Computed values

We ran r2SCAN on lanthanum dititanate pyrochlore and found that its volume of the unit cell (Z = 8) is 1133 Å³.
When Ta2Al3 (space group P4/m) is calculated with rSCAN, the volume of the unit cell is 162.3 Å³ and the number of atoms in the cell is 10.
We ran r2SCAN+rVV10 on 1T-hafnium(IV) selenide (space group P-3m1, trigonal) and found that its volume of the unit cell (3 atoms) is 75.66 Å³ and its volume per atom is 25.22 Å³.
We ran LDA on Cd3O2Cl2 (space group P21/c, monoclinic) and found that its volume of the unit cell is 246.0 Å³ and its number of formula units Z is 2.
When In8Te12Se3 (space group C2/c, monoclinic) is calculated with r2SCAN+rVV10, the volume of the unit cell (92 atoms) is 3056 Å³.
When BaAg2CuV2O8 (space group P-1, triclinic) is calculated with r2SCAN+U, the volume of the unit cell (Z = 2) is 381.9 Å³.
We ran r2SCAN+rVV10 on Ir8As8Te3Se5 (space group P1, triclinic) and found that its volume of the unit cell (24 atoms) is 442.8 Å³ and its volume per atom is 18.45 Å³.
We ran r2SCAN on LiYSn (space group P63/mmc, hexagonal) and found that its volume of the unit cell is 139.6 Å³, its number of atoms in the cell is 6 and its volume per atom is 23.26 Å³.